| Crystal | Space group | System | Theory | Remark | Result |
|---|---|---|---|---|---|
| CrSnO$_{2}$ | P6$_{3}$/mmc, #194 | calculated at 600 K | r2SCAN+U | metallic, and in good metals electrons carry most of the heat; the lattice part leaves out scattering by electrons, so may be too high | lattice thermal conductivity 11 W/(m K); isotopically pure lattice thermal conductivity 11 W/(m K); lattice thermal conductivity in 100 nm grains 8.6 W/(m K); lattice thermal diffusivity 3.8 mm²/s; isochoric heat capacity 2.93 MJ/(m³ K); heat capacity weighted anharmonic linewidth percent of frequency 4.5 |
| CrPSe$_{2}$S$_{2}$ | C2/m, #12 | calculated at 300 K | r2SCAN+rVV10 | - | lattice thermal conductivity (a) 12 W/(m K); lattice thermal conductivity (b) 8.6 W/(m K); lattice thermal conductivity (c) 1.7 W/(m K) |
| LaY$_{2}$TaO$_{7}$ | Cmcm, #63 | calculated at 300 K | r2SCAN meta-GGA | - | lattice thermal conductivity (a) 3.7 W/(m K); lattice thermal conductivity (b) 3.5 W/(m K); lattice thermal conductivity (c) 5.1 W/(m K) |
| half-Heusler YAuSn | - | calculated at 600 K | r2SCAN meta-GGA | - | lattice thermal conductivity 2.7 W/(m K); isotopically pure lattice thermal conductivity 2.7 W/(m K); lattice thermal conductivity in 100 nm grains 1.7 W/(m K); lattice thermal diffusivity 1.6 mm²/s; isochoric heat capacity 1.64 MJ/(m³ K); heat capacity weighted anharmonic linewidth percent of frequency 2.2 |